Crystal	Space group	System	Theory	Remark	Result
yttrium scandium oxide YScO3	P6_3/mmc, #194	-	r2SCAN meta-GGA	-	average electron effective mass 0.92 m_0
In0.25Ga0.75As0.0625Sb0.9375/Al0.375Ga0.625As0.1875Sb0.8125 interface on Al0.1875Ga0.8125Sb(001)	-	-	HSE06 + spin-orbit coupling	-	barrier height for electrons going from the first layer to the second layer 0.310 eV; barrier height for holes going from the first layer to the second layer 0.256 eV; theoretical E_g(first layer) 0.340 eV; theoretical E_g(second layer) 0.906 eV
Pd-Pt-Ag compound Pd4PtAg5	P-1, #2	-	r2SCAN meta-GGA	-	elastic stiffness C45 2.8 GPa; elastic stiffness C46 10.7 GPa; elastic stiffness C56 10.7 GPa
Ag2MgSiTe4	I-42m, #121	Te-site F, under the most favorable growth conditions for the defect	r²SCAN+rVV10 with HSE06 band edges	-	ΔH_f (E_F = E_VBM + E_g/2) 2.25 eV
potassium copper telluride K4Cu8Te11	C2/m, #12	-	r²SCAN+rVV10	-	potassium 3p occupation number per atom 6.0; centre of gravity of the occupied K 3p states with respect to the Fermi energy -14.76 eV; copper 3d occupation number per atom 9.8; centre of gravity of the occupied Cu 3d states with respect to the Fermi energy -2.88 eV; tellurium 5s occupation number per atom 1.8; centre of gravity of the occupied Te 5s states with respect to the Fermi energy -11.78 eV
radium oxide RaO	P6_3/mmc, #194	-	HISS	-	theoretical VBM–CBM gap 4.02 eV
cubic RuAl(110)/trigonal GeO2(10-11)	-	-	r²SCAN+rVV10	-	shortest film–substrate distance 1.87 Å
barium zinc plutonium oxide Ba3ZnPu2O9	P-3m1, #164	-	r²SCAN+U	-	Pu-projected spin moment magnitude from a calculation with spin-orbit coupling 2.56 μ_B
K2TcBr2Cl4	C2/m, #12	-	r²SCAN+rVV10	-	electric field gradient V_zz at Cl 13.9 ×10²¹ V/m²; Cl quadrupolar asymmetry parameter η_Q 0.01; unsigned quadrupole coupling constant (QCC) of Cl 27.5 MHz; position of the highest-frequency peak in the chlorine NQR spectrum 13.7 MHz
lanthanum manganese zinc germanide La2Mn3ZnGe4	P-4m2, #115	-	r2SCAN meta-GGA	-	largest atom-resolved magnetic moment 3.72 μ_B; magnetisation μ_0M 0.00 T; Fermi-level spin polarization magnitude 0.00 %; energetic preference for ferromagnetism over the lowest-lying alternative ordering -71 meV per magnetic atom
Si3CGe2	I-4m2, #119	-3.6% [110] uniaxial strain, lateral dimensions fixed	PET-OMAD-S (machine-learned potential)	-	lowest optical-branch frequency at the BZ center (negative for an imaginary mode) 86.77 cm^-1
Mn-Pd-Au compound Mn2Pd2Au3	C2/m, #12	-	r2SCAN meta-GGA	-	elastic stiffness C44 62.6 GPa; elastic stiffness C55 42.4 GPa; elastic stiffness C66 71.1 GPa; elastic stiffness C15 -11.1 GPa; elastic stiffness C25 3.0 GPa; elastic stiffness C35 10.6 GPa
titanium tin selenide TiSnSe2	R-3m, #166	-	r2SCAN meta-GGA	-	elastic stiffness C11 85.6 GPa; elastic stiffness C13 23.2 GPa; elastic stiffness C33 138 GPa; elastic stiffness C44 7.6 GPa
strontium calcium antimonide SrCaSb	I4/mmm, #139	-	mBEEF	-	average electron effective mass 0.70 m_0
Ni-Rh-Cu-Zn compound NiRhCuZn	F-43m, #216	neutral missing Cu atom, at the Cu-rich extreme	r2SCAN meta-GGA	-	unrelaxed defect formation energy 1.62 eV; change in net magnetisation -1 μ_B
cesium zinc neptunium fluoride Cs2Zn3NpF12	R-3m, #166	-	r2SCAN meta-GGA	-	E_hull 38 meV/atom; cohesive energy of the solid 4.22 eV/atom; density 4.92 g/cm³; formation enthalpy with spin-orbit coupling -3.079 eV/atom
bixbyite In2O3	Ia-3, #206	missing O atom paired with In-site Si	HSE06 hybrid DFT	shallow levels aren't counted	lowest-energy charge state throughout the bandgap 3 e
bismuth zinc vanadium oxide BiZn2VO6	P-1, #2	missing O atom, Wyckoff position 2i (0.44, 0.62, 0.19), at the chemical potential limit that most favours the defect	r²SCAN with HSE06 band edges	-	formation energy (charge +2, Fermi level at VBM) -3.68 eV; formation energy (charge +1, Fermi level at VBM) -0.98 eV
wurtzite-stannite Cu2CdGeS4	-	missing Ge atom	HSE06 hybrid DFT	-	(+/2+) defect level above the top of the valence band 0.27 eV; (+/2+) defect level below the bottom of the conduction band 1.41 eV; (3-/2-) defect level above the top of the valence band 1.59 eV
amorphous In42Si30Mg14Zn14 oxide	-	-	r²SCAN+rVV10	a learned potential made the glass	electronic dielectric constant 3.39; static dielectric constant 11.3
Ti-Mo-Pt compound Ti2MoPt	P4/mmm, #123	-	r2SCAN meta-GGA	-	bare intraband plasma frequency ħω_p 5.04 eV; lowest principal unscreened plasma frequency 4.24 eV; ħω of the lowest plasmon 11.22 eV; localised surface plasmon Q factor (−ε_1/ε_2) for 633 nm light 0.24; fraction of incident sunlight absorbed by an opaque specimen 37 %; light transmittance τ_v of a 10 nm layer 15 %
V3PdAu2	C2/m	double counting: fixed, bands: pbesol, kelvin: 600	PBEsol+DMFT at 600 K with a fixed double counting	-	magnetic-ion PDOS normalized to the total DOS at the poorer DMFT gap edge (0 when the gap is absent or determined by a wide band) 0.00 %
Cr-Mn-Co compound CrMn4Co3	P4/mmm, #123	-	r2SCAN meta-GGA	-	site-resolved magnetic moment (Cr) -2.87 μ_B
Sc3GeSe2(001)	Immm, #71	-	r2SCAN meta-GGA	-	E_vac − E_F 2.94 eV